DFT results

Crystal; Symmetry; Method; ΔE_hull [meV per atom]; Cohesion energy [eV per atom]; Density of states at the Fermi energy [per eV per atom]; Band value of the electronic specific heat coefficient [mJ/(mol K²)]; Theoretical density [g/cm3]; ΔHf (incl. SOC) [eV per atom]
PaFeCoH6; P-6m2; r²SCAN; 73; 3.51; 0.40; 8.37; 8.69; -0.206